First-principles data

Q: What does DFT-r2SCAN give for FeMn3Ge3 in Pm, #6?
A: The site magnetic moment (max.) is 3.63 μB, the saturation magnetisation μ_0M_s is 1.40 T, the magnitude of the spin polarisation P at the Fermi energy is 13 % and the energy of the lowest non-ferromagnetic order relative to the ferromagnetic state is 7 meV per magnetic atom.